Task: estimate the r2SCAN result for BaSi7P10 in P1.
Answer: ΔH$_{f}$ -0.37 eV per atom

Task: estimate the r2SCAN result for O3 Rb1 W1 in Pm$\bar{3}$m, no. 221.
Answer: ΔH$_{f}$ -2.22 eV per atom

Task: estimate the PBEsol result for Co1 Ir1 La1 O6 in P312, no. 149.
Answer: ΔH$_{f}$ -1.65 eV per atom

Q: What does SevenNet-l3i5 (machine-learned potential) give for O6 Pt1 Sr1 Te1 in P312, no. 149?
A: The ΔH$_{f}$ is -1.41 eV per atom.